(110) In$_3$Ga$_2$Te$_5$ surface in I4/mmm, 9.1 Å film by r2SCAN => mean distance to the nearest neighbour 2.992 Å, distance between the film's outermost nuclei 6.516 Å, shortest distance between two atoms 2.894 Å
B2 MnPd in Pm-3m, +2.4% biaxial strain in the (001) plane, other dimensions held by PBEsol (remark: not the ground state) => mean distance to the nearest neighbour 2.701 Å, shortest distance from Mn to its first shell of neighbours 2.701 Å, longest distance from Mn to its first shell of neighbours 2.701 Å
MgPt$_4$PdSb in P4/mmm, +1.5% biaxial strain in the (001) plane, other dimensions held by r2SCAN => mean distance to the nearest neighbour 2.732 Å, shortest distance from Sb to its first shell of neighbours 2.699 Å, longest distance from Sb to its first shell of neighbours 2.699 Å
TiSnPtS$_6$ in P3m1, on the lattice of ZrSnPtS6 by r²SCAN+rVV10 => mean distance to the nearest neighbour 2.482 Å, mean distance from the Ti site to its 6 nearest neighbours 2.475 Å
Y3Ge2 in P4/mbm, (100) surface, 7.5 Å film by r2SCAN => mean distance to the nearest neighbour 2.748 Å, distance between the film's outermost nuclei 6.074 Å, shortest distance between two atoms 2.548 Å
Ti$_3$Ni$_3$GeSi$_2$, (10-10)-oriented slab, about 10 Å thick (on the ordered crystal's own axes), with Pb for the outermost Si by PBEsol => mean distance to the nearest neighbour 2.427 Å, height between the outermost atoms 10.24 Å, distance from a replaced site to the nearest atom of the rest of the film 2.636 Å
SrCuO$_2$ in Cmmm, on the lattice of SrAgO2 by r2SCAN => mean distance to the nearest neighbour 2.109 Å, mean distance from the Cu site to its first shell of neighbours 1.991 Å
Rb$_2$SiP$_2$ in Ibam, on the lattice of K2SiP2 by r2SCAN => mean distance to the nearest neighbour 2.690 Å, mean distance from the Rb site to its 10 nearest neighbours 3.471 Å
NbCo4Al3 in I4/mmm, +2% biaxial strain in the (001) plane, other dimensions held by r2SCAN => mean distance to the nearest neighbour 2.528 Å, shortest distance from Nb to its first shell of neighbours 2.558 Å, longest distance from Nb to its first shell of neighbours 2.558 Å
CdSn$_3$ in I4/mmm, on the lattice of InSn3 by PBEsol => mean distance to the nearest neighbour 3.317 Å, mean distance from the Cd site to its 12 nearest neighbours 3.336 Å
(010) Pd$_{13}$Si$_2$ surface in P-1, 12.0 Å film by r2SCAN => mean distance to the nearest neighbour 2.441 Å, distance between the film's outermost nuclei 10.67 Å, shortest distance between two atoms 2.262 Å
LiO2 in Pa-3, (001) surface, 9.6 Å film by r2SCAN => mean distance to the nearest neighbour 1.555 Å, distance between the film's outermost nuclei 6.869 Å
TaWMo2 in Immm, (010) surface, 11.2 Å film by r2SCAN => mean distance to the nearest neighbour 2.710 Å, distance between the film's outermost nuclei 9.070 Å, shortest distance between two atoms 2.669 Å
MnIr$_2$Sn in Fm-3m by PBEsol => mean distance to the nearest neighbour 2.707 Å, lattice constant a 6.252 Å, mean distance from the Sn site to its 8 nearest neighbours 2.707 Å
Pb$_3$SrTa$_2$O$_9$ in P-3m1, on the lattice of Ba3SrTa2O9 by HSE06 => mean distance to the nearest neighbour 2.115 Å, mean distance from the Pb site to its first shell of neighbours 2.862 Å
B5N4P in I-4, (100) surface, 9.0 Å film by HSE06 => mean distance to the nearest neighbour 1.548 Å, distance between the film's outermost nuclei 8.200 Å, shortest distance between two atoms 1.381 Å